First-principles data

Compound, Symmetry, Method, "Mean ε2 over 800–2500 nm (interband only, no Drude term)"
Rh6GaAl5, Cmmm, r²SCAN, 19
Sr2CuAu3As4, P-4m2, r²SCAN, 16